BaTaNbO6 in No. 158 by PBEsol, quasi-harmonic to first order, at constant pressure, with the electrons' part, if any → molar heat capacity Cp at 300 K using the PBEsol functional 173.7 J/(mol K)